Simulation summary

Calculations on SiS2 (P21/c, no. 14) with r2SCAN+rVV10 yield a volume of the unit cell of 274.7 Å³ and a number of formula units Z of 4. With r²SCAN, we obtain for Ni5Ru intermetallic (Pmmn, no. 59) a volume of the unit cell (Z = 2) of 135.0 Å³ and a volume per atom of 11.25 Å³. Calculations on pyrite-type GeN2 with r²SCAN yield a volume of the unit cell of 102.4 Å³ and a number of atoms in the cell of 12. Calculations on Ta3RuPt2 (Pmma) with r²SCAN yield a volume of the unit cell of 192.5 Å³ and a number of atoms in the cell of 12. Calculations on chalcopyrite CaGeN2 with r²SCAN yield a volume of the unit cell (16 atoms) of 210.2 Å³. Calculations on Cs2SF4Cl2 (I4/m, no. 87) with mBEEF yield a volume of the unit cell (18 atoms) of 507.3 Å³. With HSE, we obtain for BaTaO3 (Pm-3m) a volume of the unit cell (Z = 1) of 67.96 Å³. Calculations on titanium platinum nitride (Ti2PtN) (Cmcm, no. 63) with GGA-PBEsol yield a volume of the unit cell (16 atoms) of 198.2 Å³. Calculations on Cu (Fm-3m) with vdW-DF2 yield a volume of the unit cell (4 atoms) of 52.88 Å³ and a volume per atom of 13.22 Å³. With PET-OMat-S (machine-learned potential), we obtain for niobium molybdenum germanide (NbMoGe4) (C2/m, no. 12) a volume of the unit cell of 191.9 Å³ and a number of formula units Z of 2. With r²SCAN, we obtain for RbLiSnBr3Cl3 (P1) a volume of the unit cell of 290.9 Å³ and a number of formula units Z of 1. Calculations on GaAs (Pnnm) with r²SCAN yield a volume of the unit cell of 554.6 Å³ and a number of formula units Z of 12. With HSE12+SOC, we obtain for Nb4C2SnS (P-6m2, no. 187) a volume of the unit cell (Z = 1) of 116.4 Å³. With SCAN, we obtain for Ti2W3C2N3 (P-6m2) a volume of the unit cell (Z = 1) of 101.6 Å³. With GGA-PBE, we obtain for SrMgPd (Pnma) a volume of the unit cell (Z = 4) of 304.4 Å³. Calculations on InSbH6 (Fm-3m, no. 225) with PET-MAD-S 1.6 (machine-learned potential) yield a volume of the unit cell of 478.3 Å³ and a number of formula units Z of 4. Calculations on MnFe intermetallic (R-3m, no. 166) with MEAM (force field) yield a volume of the unit cell (hexagonal axes) of 72.55 Å³, a number of formula units Z of 3 and a volume per atom of 12.09 Å³. With SOGGA, we obtain for zinc rhodium telluride (ZnRhTe) (F-43m, no. 216) a volume of the unit cell (Z = 4) of 223.1 Å³. Calculations on lithium strontium arsenide (LiSrAs) (P-6m2, no. 187) with GGA-PBEsol yield a volume of the unit cell of 70.43 Å³ and a number of formula units Z of 1. With GGA-PBEsol, we obtain for HfPd5In4 intermetallic (P4/mmm, no. 123) a volume of the unit cell of 173.9 Å³, a number of formula units Z of 1 and a volume per atom of 17.39 Å³. With r²SCAN, we obtain for actinium gallium germanide (AcGaGe) (P-6m2, no. 187) a volume of the unit cell (Z = 1) of 76.41 Å³ and a volume per atom of 25.47 Å³. With HSE, we obtain for barium nitride (Ba2N) (P4/nmm, no. 129) a volume of the unit cell (6 atoms) of 272.2 Å³ and a volume per atom of 45.37 Å³. Calculations on HgAlO2 (R-3m) with r²SCAN yield a volume of the unit cell (hexagonal axes) of 139.5 Å³ and a number of formula units Z of 3. Calculations on silver cadmium aluminum telluride (AgCdAlTe3) (Cm, no. 8) with GGA-PBEsol yield a volume of the unit cell of 375.9 Å³ and a number of atoms in the cell of 12. Calculations on AgAl intermetallic (P213, no. 198) with HISS+SOC yield a volume of the unit cell (8 atoms) of 134.3 Å³. With GGA-PBEsol, we obtain for TaNi3Si5 (Imm2) a volume of the unit cell of 248.2 Å³, a number of atoms in the cell of 18 and a volume per atom of 13.79 Å³. Calculations on Ga3Al5Sb7As (P1, no. 1) with PET-OMat-S+D3(BJ) (machine-learned potential) yield a volume of the unit cell of 451.8 Å³ and a number of formula units Z of 1. Calculations on Zr2TiRh3 intermetallic (P4/mmm, no. 123) with r2SCAN+SOC yield a volume of the unit cell (6 atoms) of 99.44 Å³. Calculations on HfZrIr2As2 (Pm) with r²SCAN yield a volume of the unit cell of 456.2 Å³ and a number of formula units Z of 4. Calculations on La3NbO7 (Cmcm) with SevenNet-l3i5 (machine-learned potential) yield a volume of the unit cell (44 atoms) of 672.2 Å³. Calculations on magnesium zinc beryllium sulfide (MgZn2BeS4) (Pc, no. 7) with r²SCAN yield a volume of the unit cell of 302.4 Å³ and a number of formula units Z of 2. Calculations on sodium silver selenide (Na5Ag3Se4) (P-43m, no. 215) with DFT-LDA yield a volume of the unit cell (12 atoms) of 262.3 Å³ and a volume per atom of 21.86 Å³.